Calculated properties

1. CuCrS2 in P21/m, double counting: following, bands: r2scan, kelvin: 600, wavelength: 633: r2SCAN+DMFT at 600 K with no U on the anions, paramagnetic, at long wavelengths n(ω→0) from DMFT 3.71
2. PrVO3 in P2_1/c, double counting: following, bands: r2scan, kelvin: 600, wavelength: 633: r2SCAN+DMFT at 600 K with a U on the anions, paramagnetic, at long wavelengths n(ω→0) from DMFT 2.03